According to r2SCAN+rVV10, amorphous Nb₁₁Si₂.₂Te₁₈.₃O₆₈.₅ (remark: a learned potential made the glass) has a vibrational entropy S_vib at 300 K of 2.61 k_B per atom and a zero-point energy (ZPE) of 68.3 meV per atom.
At the PBEsol+DMFT level, BaMnAl3 (Pm-3m) shows a Sommerfeld parameter γ of 4.685 mJ/(mol K²).
According to r2SCAN meta-GGA, Zr₃MoRh₂ (P3̄m1) has a ΔE_hull of 13 meV per atom, a cohesive energy of the solid of 6.20 eV atom⁻¹, a density of states at the Fermi level of 0.56 per eV per atom, a Sommerfeld constant without mass enhancement of 7.92 mJ/(mol K²) and a theoretical density of 8.95 g/cm3.
At the r2SCAN meta-GGA level, Tb₃ONSe₂ (C2/m) shows a Cv (T = 50 K) of 49.0 J/(mol K), a Cv (T = 100 K) of 97.3 J/(mol K), a Cv (T = 200 K) of 137.9 J/(mol K), a Cv (T = 298 K) of 154.0 J/(mol K), a Cv (T = 600 K) of 168.7 J/(mol K) and a Cv (T = 1000 K) of 172.2 J/(mol K).
At the PBEsol+DMFT level, Fe₃Cu₄ (R3) (using the Fe₃Ni₄ cell parameters) shows a Sommerfeld parameter γ of 140.84 mJ/(mol K²).
At the r2SCAN meta-GGA level, PdVS2 (R3m) shows a ΔE_hull of 146 meV per atom, a cohesive energy of the solid of 4.45 eV atom⁻¹, a density of states at the Fermi level of 0.50 per eV per atom, a Sommerfeld constant without mass enhancement of 4.72 mJ/(mol K²) and a theoretical density of 5.87 g/cm3.
According to r2SCAN meta-GGA, Co7Ir3 (Amm2) has a ΔE_hull of 53 meV per atom, a cohesive energy of the solid of 5.39 eV atom⁻¹, a density of states at the Fermi level of 0.92 per eV per atom, a Sommerfeld constant without mass enhancement of 21.7 mJ/(mol K²), a theoretical density of 13.59 g/cm3 and a formation energy with SOC of 0.049 eV atom⁻¹.
According to r2SCAN+U, Mn(SeO₃)₂ (P2₁/c) has a S_vib at 50 K of 11.7 J/(mol K), a S_vib at 100 K of 41.4 J/(mol K), a S_vib at 200 K of 106.2 J/(mol K), a S_vib at 298 K of 163.8 J/(mol K), a S_vib at 600 K of 293.4 J/(mol K) and a S_vib at 1000 K of 401.4 J/(mol K).
According to r2SCAN meta-GGA, Y4PdGa3 (Pmm2) has a ΔE_hull of 49 meV per atom, a cohesive energy of the solid of 4.39 eV atom⁻¹, a density of states at the Fermi level of 0.74 per eV per atom, a Sommerfeld constant without mass enhancement of 14.00 mJ/(mol K²) and a theoretical density of 5.92 g/cm3.
According to PBEsol+DMFT, SrNbO₃ (Imma) has a Sommerfeld parameter γ of 4.255 mJ/(mol K²).
At the r2SCAN meta-GGA level, CsAgF₃ (I4/mcm) shows a Cv (T = 50 K) of 43.0 J/(mol K), a Cv (T = 100 K) of 79.0 J/(mol K), a Cv (T = 200 K) of 106.5 J/(mol K), a Cv (T = 298 K) of 115.5 J/(mol K), a Cv (T = 600 K) of 122.0 J/(mol K) and a Cv (T = 1000 K) of 124.0 J/(mol K).
At the PET-MAD, harmonic, on a structure that the potential relaxed and DFT didn't level, Ir3Cu5 (P4132) shows an upper-to-lower edge frequency ratio of the lowest phonon band gap (machine-learning potential, 1 if no gap) of 1, an EZP (ML potential) of 28.6 meV per atom and a vibrational entropy at 298 K by a learned potential of 276.0 J/(mol K).